Calculations on a N-site vacancy ($\mathrm{V_{N}}$) in C$_{14}$H$_{14}$N$_{12}$O$_6$Zn in P-1 (site 2i at 0.0 0.1 0.24, in equilibrium with the phases into which the crystal would decompose) with r2SCAN+rVV10 with HSE06 band edges (remark: further charges may be stable) yield a defect formation energy ΔH$_D$,q (q = +1, E$_F$ = E$_V$) of 2.29 eV, a defect formation energy ΔH$_D$,q (q = 0, E$_F$ = E$_V$) of 1.36 eV and a defect formation energy ΔH$_D$,q (q = -1, E$_F$ = E$_V$) of 4.17 eV.
With r2SCAN+rVV10 with HSE06 band edges, we obtain for Mg on Ga's site in CdGaSbS in R3m (in the growth that favours it most) a defect formation energy ΔH$_D$,q (q = 0, E$_F$ = E$_V$) of 1.99 eV and a defect formation energy ΔH$_D$,q (q = -1, E$_F$ = E$_V$) of 2.02 eV.
With r2SCAN with HSE06 band edges, we obtain for La on Ca's site in SrCaSi in Pnma (in the growth that favours it most) (remark: further charges may be stable) a defect formation energy ΔH$_D$,q (q = +1, E$_F$ = E$_V$) of -0.54 eV and a defect formation energy ΔH$_D$,q (q = 0, E$_F$ = E$_V$) of 0.31 eV.
With r2SCAN with HSE06 band edges, we obtain for a La dopant on a Hg site ($\mathrm{La_{Hg}}$) in HgBeS$_2$ in Pna2$_1$ (in the growth that favours it most) (remark: further charges may be stable) a defect formation energy ΔH$_D$,q (q = +1, E$_F$ = E$_V$) of 0.01 eV and a defect formation energy ΔH$_D$,q (q = -1, E$_F$ = E$_V$) of 4.64 eV.
Calculations on a F dopant on an O site ($\mathrm{F_{O}}$) in AlV$_3$O$_9$ in C2/c (site 8f at 0.17 0.04 0.85, in the growth that favours it most) with r2SCAN with HSE06 band edges (remark: further charges may be stable) yield a defect formation energy ΔH$_D$,q (q = +1, E$_F$ = E$_V$) of -1.77 eV, a defect formation energy ΔH$_D$,q (q = 0, E$_F$ = E$_V$) of 1.01 eV and a defect formation energy ΔH$_D$,q (q = -1, E$_F$ = E$_V$) of 5.71 eV.
With r2SCAN+rVV10 with HSE06 band edges, we obtain for a Te interstitial ($\mathrm{Te_{i}}$) in Mg$_3$ZnTe$_4$ in P-43m (in the growth that favours it most) a defect formation energy ΔH$_D$,q (q = +3, E$_F$ = E$_V$) of 1.74 eV, a defect formation energy ΔH$_D$,q (q = +2, E$_F$ = E$_V$) of 1.25 eV, a defect formation energy ΔH$_D$,q (q = +1, E$_F$ = E$_V$) of 1.31 eV, a defect formation energy ΔH$_D$,q (q = 0, E$_F$ = E$_V$) of 1.67 eV, a defect formation energy ΔH$_D$,q (q = -1, E$_F$ = E$_V$) of 4.15 eV and a defect formation energy ΔH$_D$,q (q = -2, E$_F$ = E$_V$) of 6.07 eV.
With r2SCAN with HSE06 band edges, we obtain for P on N's site in BaSi6N8 in Imm2 (site 4c at 0.22 0 0.54, in the growth that favours it most) (remark: further charges may be stable) a defect formation energy ΔH$_D$,q (q = +1, E$_F$ = E$_V$) of 1.06 eV and a defect formation energy ΔH$_D$,q (q = 0, E$_F$ = E$_V$) of 2.11 eV.
Calculations on a Zn-site vacancy ($\mathrm{V_{Zn}}$) in ZnPdF$_6$ in R-3 (in the growth that favours it most) with r2SCAN with HSE06 band edges yield a defect formation energy ΔH$_D$,q (q = -2, E$_F$ = E$_V$) of 6.88 eV.
Calculations on a vanadium dopant on a Ge site in Be$_2$Ge$_2$AsP$_3$ in C2 (in the growth that favours it most) with r2SCAN with HSE06 band edges yield a defect formation energy ΔH$_D$,q (q = +1, E$_F$ = E$_V$) of 1.64 eV, a defect formation energy ΔH$_D$,q (q = 0, E$_F$ = E$_V$) of 1.64 eV, a defect formation energy ΔH$_D$,q (q = -1, E$_F$ = E$_V$) of 2.27 eV and a defect formation energy ΔH$_D$,q (q = -2, E$_F$ = E$_V$) of 4.39 eV.
With r2SCAN with HSE06 band edges, we obtain for an Al dopant on a Zn site ($\mathrm{Al_{Zn}}$) in stannite-type CuZn$_2$InSe$_4$ (in the growth that favours it most) a defect formation energy ΔH$_D$,q (q = +1, E$_F$ = E$_V$) of -0.62 eV and a defect formation energy ΔH$_D$,q (q = 0, E$_F$ = E$_V$) of 0.80 eV.
Calculations on interstitial H in CuMgInTe3 in Cm (in the growth that favours it most) with r2SCAN+rVV10 with HSE06 band edges yield a defect formation energy ΔH$_D$,q (q = +1, E$_F$ = E$_V$) of 1.10 eV, a defect formation energy ΔH$_D$,q (q = 0, E$_F$ = E$_V$) of 1.94 eV and a defect formation energy ΔH$_D$,q (q = -1, E$_F$ = E$_V$) of 2.38 eV.
Calculations on a vanadium dopant on a Sn site in Ag$_2$SnTeSe$_2$ in Cmc2$_1$ (in the growth that favours it most) with r2SCAN+rVV10 with HSE06 band edges yield a defect formation energy ΔH$_D$,q (q = +1, E$_F$ = E$_V$) of 0.84 eV, a defect formation energy ΔH$_D$,q (q = 0, E$_F$ = E$_V$) of 0.73 eV and a defect formation energy ΔH$_D$,q (q = -1, E$_F$ = E$_V$) of 1.42 eV.
With r2SCAN+rVV10 with HSE06 band edges, we obtain for Sb on S's site in CdAlSbS in R3m (in the growth that favours it most) (remark: further charges may be stable) a defect formation energy ΔH$_D$,q (q = 0, E$_F$ = E$_V$) of 0.80 eV and a defect formation energy ΔH$_D$,q (q = -1, E$_F$ = E$_V$) of 0.98 eV.
With r2SCAN with HSE06 band edges, we obtain for a Dy dopant on a Ca site ($\mathrm{Dy_{Ca}}$) in Ca$_4$Si$_2$O$_7$F$_2$ in P2$_1$/c (site 4e at 0.03 0.08 0.32, in the growth that favours it most) a defect formation energy ΔH$_D$,q (q = +1, E$_F$ = E$_V$) of -4.29 eV, a defect formation energy ΔH$_D$,q (q = 0, E$_F$ = E$_V$) of 1.30 eV and a defect formation energy ΔH$_D$,q (q = -1, E$_F$ = E$_V$) of 7.05 eV.
Calculations on an Er-site vacancy ($\mathrm{V_{Er}}$) in TbErAg$_2$Se$_4$ in Cmm2 (in the growth that favours it most) with r2SCAN with HSE06 band edges (remark: further charges may be stable) yield a defect formation energy ΔH$_D$,q (q = -2, E$_F$ = E$_V$) of 2.73 eV and a defect formation energy ΔH$_D$,q (q = -3, E$_F$ = E$_V$) of 2.90 eV.
With r2SCAN with HSE06 band edges, we obtain for an O-site vacancy ($\mathrm{V_{O}}$) in YTa$_3$O$_9$ in P2$_1$/m (site 2e at 0.1 0.25 0.98, in the growth that favours it most) (remark: further charges may be stable; By its imaginary polar vibration the perfect crystal would distort at 0 K, and these numbers are for the undistorted form) a defect formation energy ΔH$_D$,q (q = +2, E$_F$ = E$_V$) of -7.15 eV and a defect formation energy ΔH$_D$,q (q = +1, E$_F$ = E$_V$) of -2.41 eV.
Calculations on Ag on Cd's site in CdCN2 in R-3m (in equilibrium with the phases into which the crystal would decompose) with r2SCAN with HSE06 band edges (remark: further charges may be stable) yield a defect formation energy ΔH$_D$,q (q = 0, E$_F$ = E$_V$) of 2.19 eV and a defect formation energy ΔH$_D$,q (q = -1, E$_F$ = E$_V$) of 3.52 eV.
With r2SCAN with HSE06 band edges, we obtain for a Pb-site vacancy ($\mathrm{V_{Pb}}$) in PZT 75/25 (Pb$_4$Zr$_3$TiO$_{12}$) in P1 (site 1a at 0.24 0.5 0.74, in the growth that favours it most) (remark: further charges may be stable) a defect formation energy ΔH$_D$,q (q = -2, E$_F$ = E$_V$) of 4.00 eV.
Calculations on F on Te's site in ZnInAsTe in R3m (in the growth that favours it most) with r2SCAN+rVV10 with HSE06 band edges (remark: further charges may be stable) yield a defect formation energy ΔH$_D$,q (q = +1, E$_F$ = E$_V$) of 0.83 eV and a defect formation energy ΔH$_D$,q (q = -1, E$_F$ = E$_V$) of 2.77 eV.
Calculations on a K dopant on a Si site ($\mathrm{K_{Si}}$) in 4H-silicon carbide in P6$_3$mc (site 2a at 0 0 0, in the growth that favours it most) with r2SCAN with HSE06 band edges yield a defect formation energy ΔH$_D$,q (q = +1, E$_F$ = E$_V$) of 7.95 eV, a defect formation energy ΔH$_D$,q (q = 0, E$_F$ = E$_V$) of 9.22 eV, a defect formation energy ΔH$_D$,q (q = -1, E$_F$ = E$_V$) of 11.10 eV, a defect formation energy ΔH$_D$,q (q = -2, E$_F$ = E$_V$) of 13.34 eV and a defect formation energy ΔH$_D$,q (q = -3, E$_F$ = E$_V$) of 15.96 eV.
Calculations on a Cu-site vacancy ($\mathrm{V_{Cu}}$) in CuGePS in R3m (in the growth that favours it most) with r2SCAN with HSE06 band edges yield a defect formation energy ΔH$_D$,q (q = 0, E$_F$ = E$_V$) of 0.81 eV and a defect formation energy ΔH$_D$,q (q = -1, E$_F$ = E$_V$) of 0.86 eV.
Calculations on a Li dopant on a Zn site ($\mathrm{Li_{Zn}}$) in CdZn$_3$Te$_4$ in P-43m (in the growth that favours it most) with r2SCAN+rVV10 with HSE06 band edges yield a defect formation energy ΔH$_D$,q (q = 0, E$_F$ = E$_V$) of 0.85 eV and a defect formation energy ΔH$_D$,q (q = -1, E$_F$ = E$_V$) of 0.93 eV.
Calculations on Cu on Al's site in CuAlTeSe in Cc (in the growth that favours it most) with r2SCAN with HSE06 band edges (remark: further charges may be stable) yield a defect formation energy ΔH$_D$,q (q = -1, E$_F$ = E$_V$) of 1.27 eV, a defect formation energy ΔH$_D$,q (q = -2, E$_F$ = E$_V$) of 2.55 eV and a defect formation energy ΔH$_D$,q (q = -3, E$_F$ = E$_V$) of 5.56 eV.
With r2SCAN with HSE06 band edges, we obtain for a Hg-site vacancy ($\mathrm{V_{Hg}}$) in Cu$_2$HgO$_4$ in I4$_1$/a (in equilibrium with the phases into which the crystal would decompose) (remark: further charges may be stable) a defect formation energy ΔH$_D$,q (q = +2, E$_F$ = E$_V$) of 3.15 eV, a defect formation energy ΔH$_D$,q (q = +1, E$_F$ = E$_V$) of 3.66 eV, a defect formation energy ΔH$_D$,q (q = 0, E$_F$ = E$_V$) of 3.62 eV, a defect formation energy ΔH$_D$,q (q = -1, E$_F$ = E$_V$) of 4.88 eV and a defect formation energy ΔH$_D$,q (q = -2, E$_F$ = E$_V$) of 5.17 eV.